compound  symmetry  case  functional  result
BaIn12Ir6  R-3m  recoil-free γ-ray resonance absorption by iridium-193  r2SCAN  Ir Mössbauer isomer shift with respect to iridium metal -0.52 mm/s
MgHf8  I4/mmm  -  r2SCAN  N(EF) with SOC 0.78 per eV per atom; cohesion energy calculated with SO coupling 5.47 eV per atom
Mn2PdI6  P-31m  -  r2SCAN+U+rVV10  valence-band separation Ev1 − Ev2 within the VBM spin channel 0.00 eV
GaNb3O9  Pmc21  holes  r2SCAN+SOC  maximum power factor divided by relaxation time at 300 K 14 ×10¹⁰ W/(m K² s); maximum power factor divided by relaxation time at 600 K 20 ×10¹⁰ W/(m K² s); maximum power factor divided by relaxation time at 900 K 23 ×10¹⁰ W/(m K² s)